First-principles data

r²SCAN+rVV10 predicts that Bi4BaO6Br2 in I4/mmm, #139 has a N(EF) of 0.10 per eV per atom.